Simulation summary

- CaTlSbI6 (P312): HSE computed band gap 2.51 eV
- HgI2/GaS bilayer: r²SCAN+rVV10 binding energy 9.38 meV/Å², spacing 3.582 Å
- ZnY8Te4Se3 (R-3m): r²SCAN+rVV10 elastic constant (C11) 117 GPa, elastic constant (C12) 36.5 GPa, elastic constant (C13) 50.9 GPa, elastic constant (C33) 106 GPa, elastic constant (C44) 55.3 GPa, elastic constant (C14) -22.4 GPa
- Au2AgIrBa6 (R3): r²SCAN elastic constant (C15) 1.7 GPa